Calculated properties

Compound, Symmetry, Case, Method, Remark, Result, experiment
Al24MnTi7, P4/mmm, -, DFT-r2SCAN, -, V/N 15.5 Å³ per atom, -
ZnBeSe2, P3m1, at 300 K, DFT-r2SCAN, -, lattice thermal conductivity κL of an individual 100 nm crystallite along the a axis 12 W/(m·K); phonon thermal conductivity in the b direction inside one 100 nm grain 12 W/(m·K); lattice thermal conductivity along the c axis within a single 100 nm grain 7.0 W/(m·K), -
Li8N2Te, I41md, Te-site vacancy, r²SCAN with HSE06 band edges, -, (+2/+1) level relative to the valence band maximum 0.95 eV; (+2/+1) level's depth below the conduction band minimum 2.44 eV; (+1/0) level relative to the valence band maximum 1.62 eV; (+1/0) level's depth below the conduction band minimum 1.76 eV; (0/-1) level relative to the valence band maximum 2.70 eV; (0/-1) level's depth below the conduction band minimum 0.69 eV, -
Au4HfMg, C2/m, -, DFT-r2SCAN, -, bulk modulus B0 134 GPa, -
LiPaS4Y, Imma, -, r²SCAN+rVV10, -, energy above the convex hull 68 meV atom⁻¹; cohesive energy Ec 5.57 eV atom⁻¹; crystal density 4.25 g/cc; formation energy E_f calculated with spin–orbit coupling (SOC) -1.982 eV atom⁻¹, -
Fd-3m C(100) on P63/mmc AgAlO2(11-20), -, -, r²SCAN+rVV10, -, interface separation energy 1.84 J m⁻²; shortest film–substrate distance 1.44 Å; interfacial dipole shift 1.27 eV, -
Sc2S3 (scandium(III) sulfide), R-3m, -, r²SCAN+rVV10, -, theoretical volume deformation potential of the minimum direct band gap 2.01 eV; bulk modulus under hydrostatic loading 27.5 GPa, -
strontiofluorite (strontium fluoride), -, single point on the r2SCAN geometry, diffusion Monte Carlo, -, crystal cohesive energy 5.42 eV atom⁻¹, cohesive energy 367.1 kcal/mol
MnTaO5, Pnma, -, r²SCAN+U and HSE06, has imaginary modes, ε_inf 4.70; index of refraction 2.17; n_max − n_min 0.041; reflectivity below the band gap 0.136; electronic part of the polarisability (αel) 14.7 Å³ per formula unit; highest longitudinal-optic (LO) polar mode frequency 1055 cm^-1, -
Ni9Ge4B2, I-42m, -, DFT-r2SCAN, -, Ni-3d N(EF) per eV per Ni atom 0.42; Ge-4s N(EF) per eV per Ge atom 0.040; Ge-4p N(EF) per eV per Ge atom 0.25; B-2p N(EF) per eV per B atom 0.18, -
Rb2TeO3, P321, -0.75% biaxial strain in the (0001) plane, HSE06+BSE, -, exciton binding energy (lowest direct state) 1.800 eV; EX (lowest bright state) 3.428 eV; refractive index at 589 nm including excitonic effects 1.829, -
Ca5Cu2Rh2O12, P1, -, DFT-r2SCAN, -, elastic constant C24 -0.7 GPa; elastic constant C25 -1.6 GPa; elastic constant C26 3.9 GPa; elastic constant C34 -2.9 GPa; elastic constant C35 3.7 GPa; elastic constant C36 15.1 GPa, -
Y3MgAg, Cmcm, -, DFT-r2SCAN, -, number of interstitial electrons per formula unit 0.26, -
B6LaRh12, R-3m, -, DFT-r2SCAN, -, interband part of Im ε(ω) at a photon energy of 0.5 eV 98; interband part of Im ε(ω) at a photon energy of 0.75 eV 50; interband part of Im ε(ω) at a photon energy of 1 eV 41; interband part of Im ε(ω) at a photon energy of 1.25 eV 33; interband part of Im ε(ω) at a photon energy of 1.5 eV 30; interband part of Im ε(ω) at a photon energy of 2 eV 25, -
trigonal cesium bismuth bromide, -, free holes, HSE06 + SOC, -, thermoelectric power at 900 K and a carrier density of 1e+18 cm⁻³ 677 μV/K; thermoelectric power at 900 K and a carrier density of 1e+19 cm⁻³ 478 μV/K; thermoelectric power at 900 K and a carrier density of 1e+20 cm⁻³ 279 μV/K; thermoelectric power at 900 K and a carrier density of 1e+21 cm⁻³ 75 μV/K, -
amorphous FeSiB alloy (atomic ratio Fe:Si:B = 77:7:16), -, -, DFT-r2SCAN, a learned potential made the glass, mass per unit volume 7.145 g/cc; average coordination number 12.195; average bond length 2.493 Å; formation energy relative to the pure elements -0.002 eV atom⁻¹, -
AuCaO6PtRh, P2/m, -, DFT-r2SCAN, -, V/N 11.9 Å³ per atom, -
amorphous Sb49Si11Te40, -, -, r²SCAN with HSE06's shift, a learned potential made the glass, index of refraction (n) for 1550 nm light 4.991, -
amorphous Al2O3, -, "S on Al's site, mean over sites, Fermi level at the valence band's top, against orthorhombic S8 and fcc Al", DFT-r2SCAN, the same calculation in HSE06 failed its lab check; a learned potential made the glass, "ΔHf of the defect, charge state +3 4.42 eV; ΔHf of the defect, charge state +2 5.81 eV; ΔHf of the defect, charge state +1 5.53 eV; ΔHf of the defect, charge state 0 8.06 eV", -
CuO6PoSr2, I4/m, -, DFT-r2SCAN, -, on-site magnetic moment m_Cu 0.68 μB, -
Ba2GdO6Re, Fm-3m, -, DFT-r2SCAN, -, maximum local moment m_max 6.80 μB; magnetic polarization J 0.39 T; magnitude of the spin polarization at the Fermi level 100 %; E(lowest non-FM order) − E(FM) -11 meV per magnetic atom, -
Cu2YZr, P4/mmm, -, DFT-r2SCAN, -, modulus of rigidity 36.6 GPa; tensile modulus 97.3 GPa; Poisson's ratio 0.33; crystal density 6.71 g/cc; bulk modulus under hydrostatic loading 94.4 GPa; universal anisotropy 0.27, -
Au3CaPt, Cmcm, -, DFT-r2SCAN, -, free-carrier plasma frequency 3.98 eV; RMS Fermi velocity 5.94 ×10⁵ m/s; interconnect figure of merit ρλ 20.0 ×10⁻¹⁶ Ω m²; smallest intraband plasma frequency 3.47 eV; maximum plasma frequency 4.27 eV; figure of merit ρλ along the optimal transport axis 17.2 ×10⁻¹⁶ Ω m², -
Sr4Zr4O11, Pm, -, DFT-HSE06, -, theoretical bandgap 0.74 eV, -
NiO10Ta2Te2, P-1, -, r²SCAN+U, -, cv at 298 K 0.340 kJ/(kg K), -
Hf2NbZn, P4/mmm, -, DFT-r2SCAN, -, electric field gradient Vzz at Hf 6.06 ×10²¹ V/m²; Hf quadrupolar asymmetry parameter ηQ 0.45; magnitude of CQ(Hf) 494 MHz; frequency of the uppermost Hf NQR line 104 MHz; electric field gradient Vzz at Nb -4.13 ×10²¹ V/m²; Nb quadrupolar asymmetry parameter ηQ 0.00, -
ZrNi3 on CdZnTe2(110), -, -, r²SCAN with HSE06 band edges, this method failed its lab check, electron barrier height 0.27 eV; hole barrier height 1.20 eV, -
Ba2GeO4 (barium orthogermanate), P21/m, -, r²SCAN shifted to the HSE06 gap, -, refractive index along the b axis at 589 nm 1.80; real part of the refractive index at 589 nm with the electric field 45° off the a axis 1.82; principal index of refraction at λ = 589 nm with vibration direction 25° from c 1.85, "Ba2GeO4 (orthorhombic, Pnma): refractive index 1.83 (at 589 nm, least principal value)"
NiRuSi3V, Pmm2, -, DFT-HSE06, -, theoretical bandgap 0.00 eV, -
P3Pd7, R-3, -, DFT-r2SCAN, -, reflectivity (450 nm) 41 %; reflectivity (550 nm) 49 %; reflectivity (633 nm) 55 %; reflectivity (650 nm) 55 %, -
C10H14O4Pt, P-1, (001) in-plane biaxial strain of +1%, DFT-HSE06, -, CBM effective mass 2.70 mₑ, -
Ti4NbTe8, C2/m, -, r²SCAN+rVV10, -, modulus of rigidity 30.8 GPa; tensile modulus 77.2 GPa; Poisson's ratio 0.25; crystal density 6.39 g/cc; bulk modulus under hydrostatic loading 51.5 GPa; universal anisotropy 0.68, -